DFT results

* In2GaPSb2 (I-4m2): DFT (LDA) unit cell volume 344.1 Å³, number of formula units Z 2
* Al<sub>2</sub>Ge<sub>4</sub>MoTc<sub>2</sub> (I4mm, no. 107): DFT-r2SCAN unit cell volume 259.9 Å³, number of atoms in the cell 18
* YPb2 (I41/amd): r2SCAN+SOC unit cell volume 372.4 Å³, number of formula units Z 4
* AgLa<sub>5</sub>Te<sub>8</sub> (I-4, no. 82): r2SCAN+rVV10 unit cell volume (28 atoms) 892.4 Å³, volume per atom 31.87 Å³
* O<sub>8</sub>Si<sub>3</sub>Ti (P3m1, no. 156): DFT-r2SCAN unit cell volume 223.2 Å³, number of atoms in the cell 12
* CLu<sub>3</sub>Tl (Pm-3m, no. 221): DFT-r2SCAN unit cell volume 107.2 Å³, number of formula units Z 1
* Cl<sub>2</sub>InN<sub>2</sub>V (Cm, no. 8): PBE+D3(BJ) unit cell volume (12 atoms) 224.9 Å³
* Mg2HgZnS4 (P3m1): MACE-MPA-0 (machine-learned potential) unit cell volume (8 atoms) 187.0 Å³
* CoFeNi<sub>2</sub> (Cm, no. 8): MACE-MPA-0 (machine-learned potential) unit cell volume 89.38 Å³, number of atoms in the cell 8
* AlCa<sub>3</sub> (Fm-3m, no. 225): PET-MAD-S 1.6 (machine-learned potential) unit cell volume 498.0 Å³, number of atoms in the cell 16
* C<sub>2</sub>NbSiTa<sub>2</sub> (I4mm, no. 107): DFT-PBEsol unit cell volume (Z = 2) 165.7 Å³, volume per atom 13.81 Å³
* Li5Zn2Ni3In5O15 (Cmcm): DFT-r2SCAN unit cell volume 1247 Å³, number of formula units Z 4
* Ag<sub>2</sub>I<sub>4</sub>InNa (P2/m, no. 10): DFT-r2SCAN unit cell volume (8 atoms) 265.3 Å³
* As<sub>2</sub>CeNi<sub>2</sub> (I4/mmm, no. 139): PET-OMat-S (machine-learned potential) unit cell volume (10 atoms) 167.3 Å³
* LaN<sub>4</sub>Sc<sub>3</sub> (Cmmm, no. 65): DFT (LDA) unit cell volume 202.3 Å³, number of atoms in the cell 16
* NiSi (Pmmn): DFT-r2SCAN unit cell volume (Z = 2) 45.22 Å³, volume per atom 11.30 Å³